Computed values

crystal & space group & functional & remark & result \\
\hline
C$_{6}$H$_{16}$Br$_{4}$Cu$_{2}$N$_{2}$ & P2$_{1}$/c & r²SCAN+rVV10 & - & pressure derivative of the band gap 97.1 meV/GPa; calculated band gap volume deformation potential -2.10 eV; calculated dE_g^dir/d ln V -2.15 eV; modulus of hydrostatic compression 21.7 GPa \\
Zr3Pd3Bi4 & I-43d & DFT (r2SCAN) & - & pressure derivative of the band gap 0.6 meV/GPa; calculated band gap volume deformation potential -0.06 eV; calculated dE_g^dir/d ln V -0.64 eV; modulus of hydrostatic compression 110 GPa \\
C5H9EuN2O8 & C2221 & r²SCAN+rVV10 & - & pressure derivative of the band gap 38.1 meV/GPa; calculated band gap volume deformation potential -1.34 eV; calculated dE_g^dir/d ln V -1.34 eV; logarithmic derivative of the magnetic moment with respect to volume 0.12; modulus of hydrostatic compression 35.2 GPa \\
La$_{2}$CoTi$_{3}$O$_{10}$ & I$\bar{4}$m2 & r²SCAN+U & - & pressure derivative of the band gap -63.0 meV/GPa; calculated band gap volume deformation potential 9.11 eV; calculated dE_g^dir/d ln V 9.11 eV; logarithmic derivative of the magnetic moment with respect to volume 0.17; modulus of hydrostatic compression 144 GPa \\
Ca$_{6}$GaN$_{5}$ & P6$_{3}$/mcm & DFT (r2SCAN) & - & pressure derivative of the band gap -10.5 meV/GPa; calculated band gap volume deformation potential 0.83 eV; calculated dE_g^dir/d ln V 1.26 eV; modulus of hydrostatic compression 78.6 GPa \\
β-TeO$_{3}$ & - & DFT (r2SCAN) & - & pressure derivative of the band gap 54.5 meV/GPa; calculated band gap volume deformation potential -5.69 eV; calculated dE_g^dir/d ln V -6.17 eV; modulus of hydrostatic compression 104 GPa \\
Ho(TeO$_{3}$)Cl & Pnma & DFT (r2SCAN) & 4f levels left out & pressure derivative of the band gap -103 meV/GPa; calculated band gap volume deformation potential 3.85 eV; calculated dE_g^dir/d ln V 4.46 eV; modulus of hydrostatic compression 37.2 GPa \\
CoMnSeO$_{6}$ & C2/c & r²SCAN+U & - & pressure derivative of the band gap 26.4 meV/GPa; calculated band gap volume deformation potential -4.48 eV; calculated dE_g^dir/d ln V -3.16 eV; logarithmic derivative of the magnetic moment with respect to volume 0.73; modulus of hydrostatic compression 170 GPa \\
Cs$_{3}$Ca$_{2}$H$_{7}$ & I4/mmm & DFT (r2SCAN) & - & pressure derivative of the band gap -35.5 meV/GPa; calculated band gap volume deformation potential 0.67 eV; calculated dE_g^dir/d ln V 0.67 eV; modulus of hydrostatic compression 18.9 GPa \\
Ag$_{5}$(PO$_{4}$)F$_{2}$ & Amm2 & DFT (r2SCAN) & - & pressure derivative of the band gap 13.8 meV/GPa; calculated band gap volume deformation potential -0.98 eV; calculated dE_g^dir/d ln V 0.53 eV; modulus of hydrostatic compression 71.1 GPa \\
Fe2VS4 & Cm & DFT (r2SCAN) & - & pressure derivative of the band gap -32.2 meV/GPa; calculated band gap volume deformation potential 2.37 eV; calculated dE_g^dir/d ln V 1.91 eV; logarithmic derivative of the magnetic moment with respect to volume 0.55; modulus of hydrostatic compression 73.8 GPa \\
MnAs$_{2}$O$_{6}$ & P$\bar{3}$1m & r²SCAN+U & - & pressure derivative of the band gap -8.5 meV/GPa; calculated band gap volume deformation potential 1.19 eV; calculated dE_g^dir/d ln V 1.23 eV; logarithmic derivative of the magnetic moment with respect to volume 0.05; modulus of hydrostatic compression 141 GPa \\
Mg$_{2}$CdZn$_{2}$Te$_{5}$ & I$\bar{4}$m2 & r²SCAN+rVV10 & - & pressure derivative of the band gap 85.1 meV/GPa; calculated band gap volume deformation potential -3.75 eV; calculated dE_g^dir/d ln V -3.75 eV; modulus of hydrostatic compression 44.0 GPa \\
Ba3CaSb2O9 & P-3m1 & DFT (r2SCAN) & - & pressure derivative of the band gap 64.3 meV/GPa; calculated band gap volume deformation potential -8.17 eV; calculated dE_g^dir/d ln V -7.53 eV; modulus of hydrostatic compression 127 GPa \\
Ba$_{3}$AgSbO$_{6}$ & R$\bar{3}$c & DFT (r2SCAN) & - & pressure derivative of the band gap 37.0 meV/GPa; calculated band gap volume deformation potential -3.50 eV; calculated dE_g^dir/d ln V -3.52 eV; modulus of hydrostatic compression 94.8 GPa \\
La4As2O3S6 & Iba2 & DFT (r2SCAN) & - & pressure derivative of the band gap -23.9 meV/GPa; calculated band gap volume deformation potential 1.09 eV; calculated dE_g^dir/d ln V 1.03 eV; modulus of hydrostatic compression 45.6 GPa \\